Calculated properties

MnO4W in Cmcm / r²SCAN+U shifted to the HSE06 gap / refractive index at 589 nm (along a): 1.97 / refractive index at 589 nm (along b): 2.01 / refractive index at 589 nm (along c): 1.98 [measured: MnO4W (huebnerite, P2/c): refractive index 2.22 (at 589 nm)]